Computed values

[r2SCAN shifted to the HSE06 gap] LiMnSc₄S₈ (space group Cm): n(589 nm) at 22° from the a axis = 2.43, RI at 589 nm (along b) = 2.60, RI at 589 nm (12° from the c axis) = 2.88
[r2SCAN meta-GGA] BaCa₂Ga (space group Cmcm) (remark: metallic, and in good metals electrons carry most of the heat): B/G = 1.65, compressional wave velocity = 3.43 km s⁻¹, transverse sound velocity = 1.99 km s⁻¹, average acoustic velocity = 2.21 km s⁻¹, characteristic Debye temperature Θ = 196 K, minimum lattice thermal conductivity = 0.37 W/m-K
[r2SCAN+rVV10] Fd3̄m LiZn(110) on a Fm3̄m LaMg₃(110) substrate: work of separation per unit area = 1.78 J m-2, minimum interfacial distance = 2.69 Å, work function of LiZn minus that of LaMg₃ = 0.22 eV
[r2SCAN meta-GGA] Ra₂Yb(BO₃)₂ (space group C2/m): formation energy from the elements = -3.00 eV/atom